formula, space group, functional, result
R8 germanium, "R-3, No. 148", GFN1-xTB (tight binding), "unit-cell volume (hexagonal axes, 24 atoms) 538.2 Å³"
Bi2FeInO6, R3, r2SCAN+U, "unit-cell volume (hexagonal axes, Z = 3) 406.2 Å³"
Ba₂N (dibarium nitride), "R-3m, No. 166", r2SCAN+rVV10, unit-cell volume (hexagonal axes) 312.1 Å³; number of atoms in the cell 9
AlSb (aluminium antimonide), -, r2SCAN, unit-cell volume (Z = 4) 236.4 Å³
MnCo₂Fe₈, "C2/m, No. 12", PBEsol, unit-cell volume 239.4 Å³; number of atoms in the cell 22
zinc blende gallium mononitride, -, r2SCAN+D4, unit-cell volume (8 atoms) 90.09 Å³
CsK₆NaGe₄Si₄, "Pbca, No. 61", r2SCAN, unit-cell volume 2080 Å³; number of formula units Z 4
Y₂NiAg, "Amm2, No. 38", PBEsol, unit-cell volume 172.5 Å³; number of atoms in the cell 8; volume per atom 21.57 Å³